Computed values

## TiNi₃Zn₂ (P4/mmm)
r²SCAN results
permittivity at 633 nm (ε1): -5.7
permittivity at 633 nm (ε2): 18

## RuBi₄Br₂ (C2/m)
HSE results
calculated least direct gap: 1.01 eV
calculated band gap with spin-orbit coupling: 0.85 eV
calculated least direct gap with spin-orbit coupling: 0.94 eV

## K₂CN₂ (C2/m)
r2SCAN+rVV10 results
density: 2.24 g/cm³
energy above competing phases: -167 meV/atom
cohesive energy: 4.46 eV/atom

## amorphous Zn74Ge26 oxide
r2SCAN+rVV10 results
remark: a learned potential made the glass
density: 5.169 g/cm³
Young's modulus: 84.890 GPa
mean coordination of the cations: 4.232
mean bond length: 1.932 Å
formation energy: -1.634 eV/atom

## SrNiCuGe (R3m)
r²SCAN results
field gradient Vzz (Ge): 9.85 ×10²¹ V/m²
field gradient's asymmetry (Ge): 0.00
quadrupole coupling size (Ge): 46.7 MHz
highest NQR line (Ge): 7.78 MHz

## Sr₂Ni₄GeP₃ (Amm2)
MACE-MPA-0 (machine-learned potential) results
lowest optical phonon at the zone centre (negative if imaginary): 89.41 cm⁻¹

## LaAg₅In₂ (P2₁/m)
r²SCAN results
formation energy: -0.24 eV per atom

## Ca2GeB2O7 (P-421m)
r²SCAN results
remark: signs depend on the cell's orientation
electrons' part of the Pockels coefficient (r63): -0.01 pm/V
electrons' part of the Pockels coefficient (r41): -0.01 pm/V

## Ba2Pd5Pt5 (Pmmm)
r²SCAN results
permittivity at 633 nm (ε1): -5.3
permittivity at 633 nm (ε2): 22

## NiSb/diamond(111) stack
r²SCAN results
interface energy: 3.86 J/m²

## VSi₂I₆ (C2/m)
LC-ωPBE results
calculated band gap: 5.80 eV

## C₂H₁₅MgNO₁₁S (P-1)
r2SCAN + SOC results
valence spin splitting: 0.00 meV
valence spin splitting coefficient α: 0.00 eV Å
conduction spin splitting: 0.00 meV
conduction spin splitting coefficient α: 0.00 eV Å